Computed values

tetragonal Ba<sub>4</sub>Ru<sub>4</sub>As<sub>3</sub>P (space group I4mm) | r2SCAN+SOC | unit cell volume: 690.2 Å³ | number of formula units Z: 2
monoclinic CmIBr<sub>2</sub> (space group C2/m) | r2SCAN+rVV10 | cell volume: 627.8 Å³ | number of atoms in the cell: 16
monoclinic K<sub>2</sub>Sr<sub>2</sub>PuO<sub>6</sub> (space group C2/m) | r2SCAN | volume of the unit cell: 416.5 Å³ | number of formula units Z: 2
orthorhombic GeTa<sub>3</sub>C<sub>3</sub>Sn (space group Amm2) | PET-OMat-S (machine-learned potential) | cell volume: 275.0 Å³ | number of formula units Z: 2
monoclinic RhInSb<sub>2</sub> (space group C2/c) | r2SCAN+rVV10 | cell volume (Z = 8): 758.7 Å³
In2Ga2NAs3 (space group Cm) | HISS | unit cell volume: 342.9 Å³ | number of atoms in the cell: 16
monoclinic Rb<sub>2</sub>Mn<sub>2</sub>Co<sub>2</sub>H<sub>13</sub> (space group Cm) | r2SCAN | cell volume V: 362.1 Å³ | number of formula units Z: 2
monoclinic Rb<sub>3</sub>LaI<sub>6</sub> (space group C2/m) | r2SCAN | volume of the conventional unit cell (20 atoms): 1066 Å³ | volume per atom: 53.32 Å³
SnPt3S4Se4 (space group P3m1) | GFN1-xTB (tight binding) | unit cell volume (Z = 1): 210.2 Å³
monoclinic YFAt<sub>2</sub> (space group Cm) | BEEF-vdW | volume of the conventional unit cell: 261.0 Å³ | number of atoms in the cell: 8 | volume per atom: 32.63 Å³
monoclinic Cu<sub>2</sub>SnTaTe<sub>5</sub> (space group C2/c) | r2SCAN+rVV10 | volume of the conventional unit cell (108 atoms): 3117 Å³ | volume per atom: 28.86 Å³
cubic MgRh<sub>2</sub>In (space group Fm-3m) | HSE06 | volume of the conventional unit cell: 247.7 Å³ | number of formula units Z: 4